Calculated properties

When YAgTe$_{2}$ [P3m1, no. 156] is calculated with hybrid DFT (HSE06), the calculated VBM–CBM gap is 1.7 eV.

We ran DFT (r2SCAN) on DyNiZn [P-62m] and found that its minimum nickel–zinc bond distance d$_{min}$ is 2.50 Å and its minimum dysprosium–nickel bond distance d$_{min}$ is 2.81 Å.

We ran hybrid DFT (HSE06) on ordered Sr$_{0.8}$Ca$_{0.2}$Cl$_{2}$ [R$\bar{3}$m, no. 166] and found that its calculated VBM–CBM gap is 6.5 eV.

We ran r2SCAN+rVV10 on SrInBi [P3m1, no. 156] and found that its mean net atomic charge of Sr from Bader analysis is 1.38 e, its mean net atomic charge of In from Bader analysis is -0.28 e and its mean net atomic charge of Bi from Bader analysis is -1.09 e.

We ran r2SCAN+U on FeSc2SnO6 [P1] and found that its m$_{e}$* at 17° from [011] is 0.52 m0, its m$_{e}$* at 26° from [110] is 0.55 m0 and its m$_{e}$* at 20° from [101] is 0.58 m0.

When LaCuOSe [P4/nmm, no. 129] is calculated with DFT (r2SCAN), the maximum phonon wavenumber is 541 1/cm, the frequency of the uppermost LO branch as q → 0 is 541 1/cm, the DOS-weighted average phonon frequency ω$_{av}$ is 183 1/cm, the Debye temp. (from avg. phonon frequency) is 351 K, the widest phononic band gap is 73 1/cm and the zero-point vibrational energy (ZPVE) is 34.0 meV/atom.

When La$_{3}$AuO$_{6}$ [P2/m, no. 10] (at T = 300 K) is calculated with DFT (r2SCAN), the C$_{V}$/V is 2.23 MJ/(m³ K) and the cubic-to-harmonic force ratio in percent at classical thermal displacements is 15.

When electrons in KAsO$_{2}$ [Pbcm, no. 57] is calculated with HSE06 + spin-orbit coupling, the Seebeck coefficient at 900 K and a carrier concentration of 1e+18 cm⁻³ is -826 μV/K, the Seebeck coefficient at 900 K and a carrier concentration of 1e+19 cm⁻³ is -627 μV/K, the Seebeck coefficient at 900 K and a carrier concentration of 1e+20 cm⁻³ is -429 μV/K and the Seebeck coefficient at 900 K and a carrier concentration of 1e+21 cm⁻³ is -232 μV/K.